{"compound": "amorphous SiTe (atomic ratio Si:Te = 23:77)", "method": "r2SCAN+rVV10", "remark": "a learned potential made the glass; its conductivities tend to be high", "k_min(300 K) in the Cahill-Pohl model [W/(m·K)]": 0.22, "high-T Cahill-Watson-Pohl minimum thermal conductivity [W/(m·K)]": 0.23, "longitudinal sound speed cL [km s⁻¹]": 2.15, "S-wave velocity [km s⁻¹]": 1.17}
{"compound": "amorphous Al–Zr–Nb–O (24.9 at.% Al, 10 at.% Zr, 2.2 at.% Nb and 62.9 at.% O)", "method": "r2SCAN+rVV10", "remark": "a learned potential made the glass", "k_min(300 K) in the Cahill-Pohl model [W/(m·K)]": 1.3, "high-T Cahill-Watson-Pohl minimum thermal conductivity [W/(m·K)]": 1.6, "longitudinal sound speed cL [km s⁻¹]": 7.11, "S-wave velocity [km s⁻¹]": 3.73}
{"compound": "amorphous Sn–Ga–Si–O (22.1 at.% Sn, 6.9 at.% Ga, 5.5 at.% Si and 65.5 at.% O)", "method": "r2SCAN+rVV10", "remark": "a learned potential made the glass", "k_min(300 K) in the Cahill-Pohl model [W/(m·K)]": 0.98, "high-T Cahill-Watson-Pohl minimum thermal conductivity [W/(m·K)]": 1.1, "longitudinal sound speed cL [km s⁻¹]": 5.28, "S-wave velocity [km s⁻¹]": 2.79}
{"compound": "amorphous GeSe (atomic ratio Ge:Se = 19:81)", "method": "r2SCAN+rVV10", "remark": "a learned potential made the glass; its conductivities tend to be high", "k_min(300 K) in the Cahill-Pohl model [W/(m·K)]": 0.23, "high-T Cahill-Watson-Pohl minimum thermal conductivity [W/(m·K)]": 0.23, "longitudinal sound speed cL [km s⁻¹]": 2.01, "S-wave velocity [km s⁻¹]": 1.06}
{"compound": "amorphous Al78Hf12Sr10 oxide", "method": "r2SCAN+rVV10", "remark": "a learned potential made the glass", "k_min(300 K) in the Cahill-Pohl model [W/(m·K)]": 1.2, "high-T Cahill-Watson-Pohl minimum thermal conductivity [W/(m·K)]": 1.4, "longitudinal sound speed cL [km s⁻¹]": 6.28, "S-wave velocity [km s⁻¹]": 3.46}
{"compound": "amorphous Hf–Ba–O–N (34.4 at.% Hf, 4.7 at.% Ba, 36 at.% O and 25 at.% N)", "method": "r2SCAN+rVV10", "remark": "a learned potential made the glass", "k_min(300 K) in the Cahill-Pohl model [W/(m·K)]": 0.80, "high-T Cahill-Watson-Pohl minimum thermal conductivity [W/(m·K)]": 0.87, "longitudinal sound speed cL [km s⁻¹]": 4.41, "S-wave velocity [km s⁻¹]": 2.32}
{"compound": "amorphous GeAsSe (atomic ratio Ge:As:Se = 17:8:75)", "method": "r2SCAN+rVV10", "remark": "a learned potential made the glass; its conductivities tend to be high", "k_min(300 K) in the Cahill-Pohl model [W/(m·K)]": 0.24, "high-T Cahill-Watson-Pohl minimum thermal conductivity [W/(m·K)]": 0.24, "longitudinal sound speed cL [km s⁻¹]": 2.04, "S-wave velocity [km s⁻¹]": 1.08}
{"compound": "amorphous SiCN:H (47 at.% Si, 9 at.% C, 25 at.% N and 19 at.% H, 2.020 g/cc)", "method": "r2SCAN+rVV10", "remark": "a learned potential made the glass", "k_min(300 K) in the Cahill-Pohl model [W/(m·K)]": 1.2, "high-T Cahill-Watson-Pohl minimum thermal conductivity [W/(m·K)]": 1.5, "longitudinal sound speed cL [km s⁻¹]": 7.29, "S-wave velocity [km s⁻¹]": 4.43}